Simulation summary

With r²SCAN shifted to the HSE06 gap, we obtain for NiSiSe in Pca2<sub>1</sub> an index of refraction along a at a wavelength of 589 nm of 5.43, a refractive index along the b axis at 589 nm of 6.00 and an index of refraction for c-polarized light (589 nm) of 5.36.